Simulation summary

NZP-type SrZr4(PO4)6, Tb_Sr, under the most favorable growth conditions for the defect
functional: r2SCAN with HSE06 band edges
formation energy with Fermi level in mid gap: 0.96 eV

tetragonal garnet CaGeO3, Ge_Ca, 8c position, (x, y, z) = (0, 0, 0), growth chemical potentials minimizing the defect's E_form
functional: r2SCAN with HSE06 band edges
formation energy with Fermi level in mid gap: -1.20 eV

chalcopyrite AgGaSe2, H_i, under the most favorable growth conditions for the defect
functional: r2SCAN+rVV10 with HSE06 band edges
formation energy with Fermi level in mid gap: 1.54 eV

BaAgSeF [#129], H_i, under the most favorable growth conditions for the defect
functional: r2SCAN with HSE06 band edges
formation energy with Fermi level in mid gap: 1.97 eV

Ba2Sr3As4 [#14], H_i, under the most favorable growth conditions for the defect
functional: r2SCAN+rVV10 with HSE06 band edges
remark: further charges may be stable
formation energy with Fermi level in mid gap: 0.74 eV

AgGa2AsSe2 [#119], Mg_Ga, under the most favorable growth conditions for the defect
functional: r2SCAN+rVV10 with HSE06 band edges
remark: further charges may be stable
formation energy with Fermi level in mid gap: 0.96 eV

Cu2HgSiTeS3 [#8], S_Te, under the most favorable growth conditions for the defect
functional: r2SCAN with HSE06 band edges
remark: Its formation energy is below zero at every Fermi level, so either the crystal takes up this defect in bulk, or a competing phase that would limit it isn't listed
formation energy with Fermi level in mid gap: -0.16 eV